Simulation summary

DFT-r2SCAN predicts that Ba2Pb(AsO4)2 (space group R-3m) has a volume of the unit cell (hexagonal axes, 39 atoms) of 601.0 Å³ and a volume per atom of 15.41 Å³.

MACE-MPA-0 (machine-learned potential) predicts that PbS2 (space group Pbcn) (remark: doubtful) has a unit-cell volume of 319.7 Å³, a number of formula units Z of 4 and a volume per atom of 26.64 Å³.

WC predicts that strontium cadmium oxide (SrCdO₂) (space group P4/mmm, no. 123) has a unit cell volume of 61.65 Å³ and a number of atoms in the cell of 4.

r2SCAN+U predicts that thallium cobalt iodide (Tl₂CoI₄) (space group P2₁, no. 4) has a cell volume V of 574.8 Å³ and a number of atoms in the cell of 14.

PET-OMat-S (machine-learned potential) predicts that MgZn3Se4 (space group P3m1) has a unit cell volume of 195.6 Å³ and a number of formula units Z of 1.

RPBE predicts that B2 ScAl (space group Pm-3m) has a cell volume V (Z = 1) of 39.66 Å³ and a volume per atom of 19.83 Å³.

DFT-PBE gives Ni2SeS (space group P-6m2) a conventional cell volume of 57.83 Å³ and a number of formula units Z of 1.

DFT-PBE gives sodium manganese indium selenide (NaMn₂InSe₄) (space group I-42m, no. 121) a volume of the unit cell (Z = 2) of 443.2 Å³.

HISS gives Sn3Pb6Si (space group R3m) a unit cell volume (hexagonal axes) of 1092 Å³ and a number of formula units Z of 3.

GFN1-xTB (tight binding) gives rock-salt GaN (space group Fm-3m) a unit cell volume of 88.24 Å³ and a number of atoms in the cell of 8.

DFT-r2SCAN gives tantalum phosphide (Ta₂P) (space group Pnnm, no. 58) a volume of the unit cell (36 atoms) of 568.8 Å³ and a volume per atom of 15.80 Å³.

DFT-r2SCAN gives silver platinum fluoride (Ag₆PtF₁₂) (space group R-3, no. 148) a volume of the conventional unit cell (hexagonal axes) of 848.7 Å³ and a number of formula units Z of 3.